DFT results

rVV10 gives GeS (space group P4/nmm) a volume of the unit cell (Z = 2) of 85.92 Å³ and a volume per atom of 21.48 Å³.

r2SCAN+rVV10 predicts that V2Ag6F9 (space group P3) has a unit cell volume (Z = 1) of 231.7 Å³ and a volume per atom of 13.63 Å³.

r2SCAN+rVV10 predicts that BaBeCl4 (space group Pnna) has a unit cell volume (24 atoms) of 619.4 Å³.

HSE06 gives HfZrO4 (space group Cmmm) a unit cell volume of 150.9 Å³ and a number of atoms in the cell of 12.